We ran r2SCAN+rVV10 with HSE06 band edges on a hexagonal YCu$_{5}$(0001) contact on cubic germanium telluride (111) (remark: this method failed a lab check: a barrier's change between two metals on one substrate) and found that its Schottky barrier to the conduction band is 0.12 eV and its Schottky barrier to the valence band is 0.16 eV.
We ran SG4 on yuanjiangite (AuSn) and found that its density of states within about 0.2 eV of the Fermi energy is 0.320 states/eV per atom and its mean Fermi speed is 11.35 10⁵ m/s.